ZnBi2Te4 (P3m1) / r2SCAN+rVV10 / ρ_calc: 7.10 g/cm^3 / E_coh per atom: 2.69 eV/atom
CSi5 (I-4m2) / LDA (remark: doubtful) / DOS near E_F (about ±0.2 eV): 0.050 states/eV per atom